PbCm2Br2 (P-3m1) by r2SCAN+rVV10 => energy above the ground-state hull 53 meV per atom, atomisation energy per atom 4.18 eV per atom, ρ 8.68 g/cc, total magnetic moment 0.00 μB per formula unit, E$_{form}$ (SOC) -1.303 eV per atom